Calculated properties

CdBe$_5$S$_3$Te$_3$ (P3m1) by LDA → unit cell volume (Z = 1) 230.2 Å³
TaNbO2N2 (P21) by r²SCANh → unit cell volume 127.3 Å³, number of atoms in the cell 12, volume per atom 10.61 Å³
Ba$_2$Cd(BO$_3$)$_2$ (C2/m) by rev-vdW-DF2 → unit cell volume 299.9 Å³, number of atoms in the cell 22
Pt5Al (P4/mmm) by HSE06 → unit cell volume (6 atoms) 88.82 Å³
KMg(CO$_3$)(HCO$_3$)·H$_2$O (P1) by r2SCAN → unit cell volume 139.2 Å³, number of atoms in the cell 14
MnZr$_2$MoB$_8$ (Pmmm) by PBEsol → unit cell volume 109.4 Å³, number of atoms in the cell 12
Cs$_3$CuF$_5$ (P4/mbm) by r2SCAN → unit cell volume 383.4 Å³, number of formula units Z 2, volume per atom 21.30 Å³
Zr$_2$CCl$_2$ (P$\bar{3}$m1) by r2SCAN → unit cell volume 95.20 Å³, number of atoms in the cell 5
NbFeP (F$\bar{4}$3m) by r2SCAN → unit cell volume (Z = 4) 168.8 Å³
CdPbAsSb (I212121) by PBEsol → unit cell volume 520.7 Å³, number of formula units Z 4
Li$_2$BeSbH (P3m1) by HSE06 → unit cell volume 81.15 Å³, number of atoms in the cell 5, volume per atom 16.23 Å³
ScCuPtSn (F$\bar{4}$3m) by OFR2 → unit cell volume (Z = 4) 268.0 Å³
GaInO$_3$ (R32) by PBEsol → unit cell volume (hexagonal axes) 336.5 Å³, number of atoms in the cell 30, volume per atom 11.22 Å³
Ga$_4$NPAs$_2$ (C2) by PBEsol → unit cell volume 599.8 Å³, number of atoms in the cell 32
NaGaSe$_2$ (Ibam) by HSE06+D3 → unit cell volume 362.1 Å³, number of atoms in the cell 16
VSBr (P2$_1$/m) by r²SCAN+rVV10 → unit cell volume 130.4 Å³, number of formula units Z 2